Simulation summary

* Fe7Co2 (space group P-3m1): r2SCAN+DMFT at 600 K with a fixed double counting relative DMFT spectral weight of the magnetic ions at the poorer gap edge (taken as 0 for no gap or a gap set by a wide band) 0.00 %, average long-lived magnetic moment of the Fe atoms from DMFT 1.88 μB